Calculated properties

GGA-PBEsol predicts that Fe6Ga2B [Fm-3m] has an electron-phonon resistivity at 300 K along the direction of highest conductivity of 37.82 μΩ·cm.

GGA-PBEsol predicts that Y2Mn2Co15 [R-3m] has an electron-phonon resistivity at 300 K along the direction of highest conductivity of 25.01 μΩ·cm, a mean current spin polarization ⟨P⟩ (e-ph scattering only) of 89 %, a magnitude of the mean spin polarization P of the phonon-limited conductivity of 89 % and a highest spin polarisation of the phonon-limited conductivity along any direction of 90 %.

GGA-PBEsol gives LiMg₃Pb₂ [Pn3̄m, #224] an electron-phonon resistivity at 300 K along the direction of highest conductivity of 35.42 μΩ·cm, a resistivity anisotropy ρ_max/ρ_min of 1.00, a resistivity due to phonon scattering at 77 K, calculated with Ziman's formula of 6.25 μΩ·cm, a relative temperature coefficient of the electron-phonon resistivity, d(ln ρ)/dT, at 300 K of 0.360 % per K, a τ_Drude(300 K) of 8.8 fs and a ħω_p (PBEsol) of 3.96 eV.